First-principles data

Within r²SCAN, Ca2Ni3AlSi4 in P-4m2 is found to have a reflectance (450 nm) of 38 %, a reflectance (550 nm) of 43 %, a reflectance (633 nm) of 50 % and a reflectance (650 nm) of 52 %. Within r²SCAN, Al4CuCo3 in P4/mmm is found to have a reflectance (450 nm) of 41 %, a reflectance (550 nm) of 46 %, a reflectance (633 nm) of 51 % and a reflectance (650 nm) of 53 %.